formula; symmetry; theory; result
ordered Si0.5Ge0.5; Pmma, No. 51; DFT (LDA); conventional cell volume (4 atoms) 82.43 Å³
Ni2P (nickel phosphide); Pnma, No. 62; PET-OMat-S (machine-learned potential); unit cell volume (Z = 4) 134.4 Å³